Simulation summary

hybrid DFT (HSE06) predicts that Sc2Y5LaO12 (P1) has a mean interatomic distance between lanthanum and its 6 nearest neighbouring atoms of 2.394 angstrom.